According to DFT (r2SCAN), tetragonal La₂Pd₄ZnSb₃ [No. 115] has a shortest Pd–Sb bond length of 2.60 Å, a shortest Pd–Zn bond length of 2.60 Å and a shortest La–Sb bond length of 3.41 Å.
At the DFT (r2SCAN) level, Sc6Ge2SbTe3 [C2/m] shows a shortest Sc–Ge bond length of 2.70 Å, a shortest Sc–Sb bond length of 2.87 Å and a shortest Sc–Te bond length of 2.93 Å.
At the r2SCAN+rVV10 level, K2UO2I4 [C2/m] shows a shortest U–O bond length of 1.76 Å, a shortest U–I bond length of 3.06 Å and a shortest K–I bond length of 3.61 Å.
At the r2SCAN+rVV10 level, triclinic C₈H₈O₂S₂ [No. 2] shows a shortest C–H bond length of 1.08 Å, a shortest C–O bond length of 1.23 Å, a smallest carbon–carbon separation d_min of 1.36 Å and a shortest C–S bond length of 1.72 Å.